Simulation summary

## LaFe2Pb (P63/mmc)
PBEsol+DMFT results
Sommerfeld coefficient γ: 78.32 mJ/(mol K²)

## tetragonal V3Mn2Co(110) surface (P4/mmm, no. 123), 4.0 Å film
PBEsol+DMFT results
Sommerfeld coefficient γ: 19.602 mJ/(mol K²)

## trigonal CoCu (P-3m1, no. 164), at 10 GPa
PBEsol+DMFT results
Sommerfeld coefficient γ: 15.588 mJ/(mol K²)

## orthorhombic Co7Ni (Immm, no. 71)
PBEsol+DMFT results
Sommerfeld coefficient γ: 131.04 mJ/(mol K²)

## tetragonal CoPt2Cu5 (I4/mmm, no. 139), on the lattice of CoPt2Ni5
PBEsol+DMFT results
Sommerfeld coefficient γ: 27.360 mJ/(mol K²)

## YTiGe (I4/mmm), (100) surface, 6.0 Å film
PBEsol+DMFT results
Sommerfeld coefficient γ: 18.729 mJ/(mol K²)

## Sr2NiZnN (P4/mmm)
PBEsol+DMFT results
Sommerfeld coefficient γ: 4.100 mJ/(mol K²)

## rhombohedral Ca2Rh3Al (R-3m, no. 166)
PBEsol+DMFT results
Sommerfeld coefficient γ: 6.660 mJ/(mol K²)

## rhombohedral TiAlO3 (R-3, no. 148), +1% biaxial strain in the (0001) plane
PBEsol+DMFT results
Sommerfeld coefficient γ: 26.055 mJ/(mol K²)

## Ti2SbP (P63/mmc), on the lattice of Zr2SbP
PBEsol+DMFT results
Sommerfeld coefficient γ: 5.656 mJ/(mol K²)

## tetragonal CdRhCo2C (P4/mmm, no. 123)
PBEsol+DMFT results
Sommerfeld coefficient γ: 34.495 mJ/(mol K²)

## orthorhombic NbNiAs (Pnma, no. 62)
PBEsol+DMFT results
Sommerfeld coefficient γ: 1.026 mJ/(mol K²)